According to r2SCAN, Hf₂ZrCo₂Pd₂As₄ (Pm, no. 6) has a unit cell volume of 185.5 Å³, a number of atoms in the cell of 11 and a volume per atom of 16.86 Å³.

According to r2SCAN, anatase-type ZrO₂ (I4₁/amd, no. 141) has a unit cell volume (Z = 4) of 172.6 Å³ and a volume per atom of 14.38 Å³.

At the PBEsol level, BaYAgSSe₂ (Cmcm, no. 63) shows a unit cell volume (Z = 4) of 595.3 Å³ and a volume per atom of 24.81 Å³.

According to PET-OMat-S (machine-learned potential), CoGa₃ (P4₂/mnm, no. 136) has a unit cell volume (16 atoms) of 255.5 Å³.

According to r2SCAN+rVV10, LaYBi (P4/nmm, no. 129) has a unit cell volume (6 atoms) of 194.3 Å³.

According to r2SCAN, K₂Na₂NbW₃O₁₂ (Pmm2, no. 25) has a unit cell volume (20 atoms) of 240.6 Å³.

At the r2SCAN level, Ti₂Te (P6₃/mmc, no. 194) shows a unit cell volume (Z = 2) of 121.1 Å³.

According to PBEsol, K2BrI (P4/mmm) has a unit cell volume of 156.5 Å³, a number of atoms in the cell of 4 and a volume per atom of 39.12 Å³.

According to SevenNet-0 (machine-learned potential), Sr₃Zr₂O₇ (I4/mmm, no. 139) has a unit cell volume (24 atoms) of 370.9 Å³.

At the PBE level, BaCaSn₂O₆ (Fm3̄m, no. 225) shows a unit cell volume of 563.6 Å³ and a number of atoms in the cell of 40.

According to PET-OMAD-S+D3(BJ) (machine-learned potential), In₆As₃Sb₂P (P31m, no. 157) has a unit cell volume of 344.7 Å³ and a number of formula units Z of 1.

According to revPBE, WP (P6̄m2, no. 187) has a unit cell volume (Z = 1) of 29.70 Å³.

According to TM, Mg₂HgHf₃Ti₃Ag₃ (Cmm2, no. 35) has a unit cell volume (24 atoms) of 450.9 Å³ and a volume per atom of 18.79 Å³.

At the HSE06 level, SrGe₃SiO₉ (P3, no. 143) shows a unit cell volume of 522.1 Å³ and a number of formula units Z of 3.

At the r2SCAN level, LaRhCd3 (P21/m) shows a unit cell volume (10 atoms) of 226.2 Å³.

According to PBEsol, TlPtBiO₆ (P312, no. 149) has a unit cell volume (9 atoms) of 119.1 Å³.